* amorphous Al2O3 with an AgNi overlayer: r2SCAN (remark: a learned potential made the glass) vacuum WF of the gate electrode with the dielectric removed 4.182 eV, work of separation with slabs frozen at the interface geometry 0.601 J/m2
* amorphous Al2O3 with a crystalline HfTaC2 overlayer: r2SCAN (remark: a learned potential made the glass) vacuum WF of the gate electrode with the dielectric removed 3.278 eV, work of separation with slabs frozen at the interface geometry 1.347 J/m2